At the PBEsol, with the gap widened to HSE06's level, CaGeF6 in Fm-3m shows an electronic dielectric constant with a scissor shift to the HSE06 band gap of 1.8 and a static dielectric constant ε_0 with a scissor correction to the HSE06 gap of 4.8.
According to PBEsol, with the gap widened to HSE06's, rhombohedral AlIn3O6 in R-3 has an electronic dielectric constant with a scissor shift to the HSE06 band gap of 3.9 and a static dielectric constant ε_0 with a scissor correction to the HSE06 gap of 10.9.
According to PBEsol, with the gap widened to HSE06's, HgCd3S4 in P-43m has an electronic dielectric constant with a scissor shift to the HSE06 band gap of 6.0 and a static dielectric constant ε_0 with a scissor correction to the HSE06 gap of 11.1.
At the PBEsol, with the gap widened to HSE06's level, tetragonal AlZn2CuSe4 in I-42m shows an electronic dielectric constant with a scissor shift to the HSE06 band gap of 6.3 and a static dielectric constant ε_0 with a scissor correction to the HSE06 gap of 8.9.
At the PBEsol, with the gap widened to HSE06's level, zinc blende BeTe shows an electronic dielectric constant with a scissor shift to the HSE06 band gap of 6.9 and a static dielectric constant ε_0 with a scissor correction to the HSE06 gap of 7.7.